When Br5 K1 Mn1 Sr1 [C2/c, No. 15] is calculated with r2SCAN+U+rVV10, the E$_f$ is -1.81 eV atom⁻¹.
When Sb2 Sr1 [Pnma, No. 62] is calculated with r2SCAN+rVV10, the σ$_{abs}$/V for a small spherical nanoparticle in water at λ = 400–700 nm is 9.2 μm²/μm³ and the σ$_{abs}$/V for a small spherical nanoparticle in water at λ = 700–1350 nm is 2.9 μm²/μm³.